Computed values

Ta (100)/SrO (100) stack | r2SCAN+rVV10 with HSE06 band edges (remark: this method failed a lab check: a barrier's change between two metals on one substrate) | electron Schottky barrier: 0.426 eV | hole Schottky barrier: 4.35 eV
Cu3Au (111)/rutile-structured SnO2 (101) stack | r2SCAN+rVV10 with HSE06 band edges | electron Schottky barrier: 0.06 eV
Au (111)/Sm2O2Te (103) stack | r2SCAN+rVV10 with HSE06 band edges (remark: this method failed a lab check: a barrier's change between two metals on one substrate; 4f levels left out) | electron Schottky barrier: 1.19 eV | hole Schottky barrier: 0.831 eV
P-421c Pd4Se(100) on Pca21 ZrO2(210), fit 2 | r2SCAN+rVV10 with HSE06 band edges (remark: this method failed a lab check: a barrier's change between two metals on one substrate) | electron Schottky barrier: 2.45 eV | hole Schottky barrier: 3.05 eV